Simulation summary

Q: What does r²SCAN+rVV10 give for Ba2Eu2Bi2O (space group I4/mmm)?
A: The magnetisation is 0.72 T and the spin polarisation at Fermi level is 68 %.

Q: What does r2SCAN give for Ni3VTe2S2 (space group Cmm2)?
A: The magnetisation is 0.15 T and the spin polarisation at Fermi level is -10 %.

Q: What does r²SCAN+rVV10 give for Cs2MgPu2S6 (space group C2/m)?
A: The magnetisation is 0.28 T.

Task: estimate the r²SCAN+U+rVV10 result for (NH$_4$)$_2$CrF$_5$·6H$_2$O (space group P$\bar{3}$c1, trigonal).
Answer: magnetisation 0.13 T

Q: What does r2SCAN give for PtCo$_4$V (space group P6/mmm, hexagonal)?
A: The magnetisation is 0.82 T and the spin polarisation at Fermi level is -46 %.

Task: estimate the r²SCAN+U result for UNaCsCl$_6$ (space group P$\bar{3}$1c, trigonal).
Answer: magnetisation 0.069 T

Task: estimate the r2SCAN result for Ba6PtAg (space group P-31c).
Answer: magnetisation 0.013 T and spin polarisation at Fermi level -2 %

Task: estimate the r2SCAN result for Rh$_4$Ba$_2$Sb$_3$As (space group P$\bar{4}$m2, tetragonal).
Answer: magnetisation 0.037 T and spin polarisation at Fermi level 6 %

Q: What does r2SCAN give for AuAg$_2$F$_3$ (space group C2/m, monoclinic)?
A: The magnetisation is 0.085 T and the spin polarisation at Fermi level is -70 %.

Task: estimate the r2SCAN result for Np$_2$UNa$_3$N$_6$ (space group C2/m, monoclinic).
Answer: magnetisation 0.33 T

Task: estimate the r2SCAN result for NbCaSi$_2$O$_7$ (space group C2, monoclinic).
Answer: magnetisation 0.087 T

Q: What does r2SCAN give for HfCe$_2$Se$_5$ (space group Pnma, orthorhombic)?
A: The magnetisation is 0.12 T.

Task: estimate the r2SCAN result for IrKCsF$_6$ (space group P312, trigonal).
Answer: magnetisation 0.058 T

Q: What does r2SCAN give for Al$_3$IrY$_2$ (space group P6$_3$/mmc, hexagonal)?
A: The magnetisation is 0.041 T and the spin polarisation at Fermi level is 6 %.

Task: estimate the r2SCAN result for Ru$_3$Sr$_4$O$_{12}$ (space group Pmn2$_1$, orthorhombic).
Answer: magnetisation 0.11 T and spin polarisation at Fermi level 66 %

Q: What does r2SCAN give for FeMn$_3$ (space group P4/mmm, tetragonal)?
A: The magnetisation is 1.31 T and the spin polarisation at Fermi level is -24 %.